Computed values

[r²SCAN+rVV10] Mg (10-10) (P6₃/mmc)/ZnO (10-10) (P6₃mc) stack (remark: this method failed a lab check: work of separation): work of interfacial separation = 2.08 J/m²